Formula  Symmetry  Theory  Result
orthorhombic barium disilicide  -  DFT-PBE  cell volume 707.8 Å³; number of formula units Z 8
ScAlN2  No. 123  DFT-PBEsol  cell volume (4 atoms) 39.79 Å³; volume per atom 9.947 Å³
L12 Ag3In  -  DFT-r2SCAN  cell volume (4 atoms) 73.42 Å³
BaSrV2O7  No. 71  PBE+U  cell volume (44 atoms) 588.7 Å³
magnesium gallium selenide  No. 111  WC  cell volume 175.5 Å³; number of formula units Z 1; volume per atom 25.07 Å³
quartz-type germanium dioxide  -  DFT-r2SCAN  cell volume (Z = 3) 122.4 Å³; volume per atom 13.60 Å³
Cu2B2Te3Se  No. 5  DFT-r2SCAN  cell volume 326.6 Å³; number of formula units Z 2; volume per atom 20.41 Å³
strontium oxide  No. 205  DFT-r2SCAN  cell volume 315.2 Å³; number of atoms in the cell 16; volume per atom 19.70 Å³
Mg8Ga3Sn3  No. 2  DFT-r2SCAN  cell volume 299.6 Å³; number of atoms in the cell 14
PtCu3As2  No. 115  MACE-MPA-0 (machine-learned potential)  cell volume (6 atoms) 91.06 Å³
CuPt  P4/mmm  SCAN  cell volume 26.41 Å³; number of atoms in the cell 2
LiSe8  No. 12  HSE06+D3(BJ)  cell volume 423.6 Å³; number of atoms in the cell 18